Calculated properties

[r2SCAN with HSE06's shift] non-crystalline (SnO2)0.56(ZrO2)0.301(ZnO)0.104(Ga2O3)0.036 (remark: a learned potential made the glass): refractive index at 633 nm = 2.059
[r2SCAN with HSE06's shift] non-crystalline (ZnO)0.8(HfO2)0.2 (remark: a learned potential made the glass): refractive index at 633 nm = 2.025
[r2SCAN with HSE06's shift] amorphous In48Zn40Si12 oxide (remark: a learned potential made the glass): refractive index at 633 nm = 2.013
[r2SCAN with HSE06's shift] non-crystalline Si54N36H10 (at.%, mass density 2.268 g cm⁻³) (remark: a learned potential made the glass; this method failed a lab check: refractive index): refractive index at 633 nm = 2.806